DFT results

With r2SCAN+U, we obtain for the (010) surface of steedeite (Mn₂NaH₂Si₃BO₁₁) (top layer O, then 2 O) an unoccupied surface-state position below the conduction band edge of 0.30 eV and a tensile surface stress τ averaged over in-plane directions of 1.0 N/m.

With r²SCAN, we obtain for rhombohedral SrNb₂O₁₁P₂ (R-3m, No. 166) an electric field gradient (EFG) V_zz at strontium nuclei of -3.67 ×10²¹ V/m², a Sr quadrupolar asymmetry parameter η_Q of 0.00, a Sr quadrupolar coupling magnitude of 27.1 MHz, a highest NQR transition frequency for Sr of 4.51 MHz, an electric field gradient (EFG) V_zz at niobium nuclei of -3.64 ×10²¹ V/m² and a Nb quadrupolar asymmetry parameter η_Q of 0.00.